r²SCAN gives cubic Cu3B7O13Br boracite a vib. free energy (50 K) of 113 meV/atom, a vib. free energy (100 K) of 112 meV/atom, a vib. free energy (200 K) of 106 meV/atom, a vib. free energy (298 K) of 96 meV/atom, a vib. free energy (600 K) of 37 meV/atom and a vib. free energy (1000 K) of -89 meV/atom.
r2SCAN+rVV10 gives Ag2HgGeTe3S [Cm] a bulk elastic modulus of 39 GPa.
r2SCAN+SOC gives intermetallic Ag3In2Sn2(0 0 1) surface [C2/m] (t_film = 9.6 Å) a vacuum work function of 4.33 eV.
r2SCAN with HSE06 band edges gives K(Ba) in BaCa2MgSi2O8 [P-3] (in the growth regime where the defect forms most readily) (remark: further charges may be stable) an E_form at the VBM (q = 0) of 1.27 eV and an E_form at the VBM (q = -1) of 2.70 eV.
r²SCAN gives intermetallic Sc4IrAu2 [R-3m] a DOS(EF) (with SOC) of 0.74 per eV per atom.
HSE06 with spin–orbit coupling gives conduction electrons in CaHfGe2O7 [C2] a Seebeck coefficient at 600 K and a carrier concentration of 1e+18 cm⁻³ of -482 uV/K, a Seebeck coefficient at 600 K and a carrier concentration of 1e+19 cm⁻³ of -287 uV/K and a Seebeck coefficient at 600 K and a carrier concentration of 1e+20 cm⁻³ of -116 uV/K.
r²SCAN gives TaMnIr2 [P4/mmm] (spins up-up-down) a magnetization M of 0.28 μB/atom.
r²SCAN gives the (1 3 1) surface of titanium tantalum carbide Ti5TaC6 [C2/m] (top layer Ti5TaC6, then Ti5TaC6) a surface formation energy of 1.71 J/m^2.
r²SCAN gives B2 YCd [Pm-3m] an elastic stiffness constant C11 of 84.1 GPa, an elastic stiffness constant C12 of 50.4 GPa and an elastic stiffness constant C44 of 47.3 GPa.
r2SCAN+U gives BiMnInO6 [P-31c] (at 300 K) a κ_lat of 10 W m-1 K-1, a monoisotopic lattice thermal conductivity of 10 W m-1 K-1, a phonon thermal conductivity for a grain size of 100 nm of 5.6 W m-1 K-1, a thermal diffusivity α (lattice only) of 3.9 mm²/s, an isochoric volumetric heat capacity of 2.64 MJ/(m³ K) and a heat-capacity-weighted phonon–phonon linewidth in per cent of frequency of 1.1.
r²SCAN gives benitoite-type KMgP3O9 an elastic stiffness constant C11 of 121 GPa, an elastic stiffness constant C12 of 30.3 GPa, an elastic stiffness constant C13 of 38.6 GPa, an elastic stiffness constant C33 of 117 GPa and an elastic stiffness constant C44 of 35.1 GPa.
HSE06 predicts that intermetallic V2In [I4/mmm] (-1% isotropic strain within the (001) plane) (remark: without LO-TO splitting) has a highest optical phonon frequency at Γ of 330 cm-1.
r2SCAN+rVV10 shifted to the HSE06 gap predicts that ordered BiSbTe1.5Se1.5 [R3m] has a long-wavelength refractive index of 4.87, a high-frequency dielectric constant of 23.7, a 589 nm refractive index of 5.98, a birefringence Δn at long wavelengths of 0.387, a birefringence at 589 nm of 0.311 and a direct optical absorption onset E_onset at 1 μm⁻¹ of 0.74 eV.
r²SCAN gives intermetallic Rh2Al5 [P63/mmc] (temperature: 600 K) a cutoff frequency for 50% of the phonon heat transport of 67 cm-1 and a cutoff frequency for 90% of the phonon heat transport of 148 cm-1.
r2SCAN+rVV10 gives Te3Se [Im-3m] an E_form of 0.11 eV per atom.
HSE06 gives Cu3PS4 [I-42m] (remark: doubtful: it includes the strain energy of another functional's geometry) an E_form of -0.39 eV per atom.
r2SCAN+rVV10 predicts that GeV2S5 [C222] has a magnetization M of 0.00 μB/atom.
r2SCAN+rVV10 gives I-42d CuAlTe2(001) on I-42d MgGeAs2(001), fit 2 an interfacial work of separation of 2.00 J/m^2 and a minimum atom–atom separation across the interface of 2.35 angstrom.
GGA-PBEsol gives TaV2MoO6 [R3] (at 2.5 GPa) (remark: doubtful: it relaxed to a cell whose proportions differ from the given one's by over 8%) a lowest ω_opt(Γ) (< 0 if imaginary) of 147.1 cm-1.
HSE06 gives the cesium tin mercury bromide Cs2SnHgBr6 [R-3] (+3.6% isotropic strain within the (0001) plane) a V/N of 38.6 Å³ per atom.
r²SCAN predicts that Ba5Bi2O10 [Cc] has a m*h (9° off [10−1]) of 23 mₑ.
GGA-PBEsol gives LuSbTe [I4/mmm] a Voigt–Reuss–Hill shear modulus of 36.50 GPa, a VRH Young's modulus of 93.04 GPa, a stiffness matrix element C11 of 119.5 GPa, a stiffness matrix element C12 of 71.63 GPa, a stiffness matrix element C13 of 29.34 GPa and a stiffness matrix element C33 of 123.9 GPa.
r²SCAN gives CoAu5 [P4/mmm] a NN Co–Au separation of 2.70 angstrom and a shortest Au–Au distance of 2.87 angstrom.
GGA-PBEsol predicts that Cd2PbS2Te [I-4m2] (in the unit cell of Cd2HgS2Te) has a theoretical direct gap Eg,dir of 0.860 eV.
r²SCAN gives the strontium bismuth oxide Sr2Bi2O5 [P21/m] (temperature: 300 K) a cubic-to-harmonic force ratio in percent at classical thermal displacements of 19, a four-phonon percentage of the total scattering rate of heat-carrying phonons of 6 and a percentage of lattice thermal conductivity from wave-like tunnelling of 7.
r²SCAN predicts that intermetallic SrAu2Sn3 [C2/m] has a spectral width of the hyperbolic regime of 0.00 eV and an average interband dielectric loss factor ε″ over the 800–2500 nm band of 37.
HSE06 gives the cesium iron palladium chloride CsFe2PdCl8 [C2/m] a theoretical band gap Eg of 1.63 eV.
r²SCAN predicts that intermetallic Ba2Ir2ZnSn3 [Cm] has a Drude plasma energy ħΩ_p of 2.95 eV, a Fermi velocity vF (rms) of 4.53 ×10⁵ m/s, a bulk resistivity × electron mean free path of 27.0 ×10⁻¹⁶ Ω m², a minimum plasma frequency of 2.01 eV, a largest principal value of ωp of 3.75 eV and a ρ × λ (best axis) of 17.6 ×10⁻¹⁶ Ω m².
r²SCAN gives Ca2Pd3AuSb4 [P-4m2] an optical absorption per unit volume of a small spherical particle in water between 400 and 700 nm of 23 μm²/μm³ and an optical absorption per unit volume of a small spherical particle in water between 700 and 1350 nm of 6.8 μm²/μm³.
HSE06 gives V2ZrPd4Ge2Si2 [Immm] a near-Fermi-level density of states (DOS, window half-width ≈ 0.4 eV) of 0.348 states/eV per atom, a spin polarization near the Fermi level of 13.22 % and a maximum local spin moment of 2.379 μB.
r²SCAN gives the gadolinium hafnium oxide Gd2HfO5 [Pnma] a separation of the two highest valence bands in the VBM spin channel of 0.00 eV.
r²SCAN gives the tantalum tungsten molybdenum silicide Ta2WMo2Si3 [C2/c] an a-axis lattice constant of 11.00 angstrom, a length of lattice vector b of 9.678 angstrom and a lattice parameter c of 5.025 angstrom.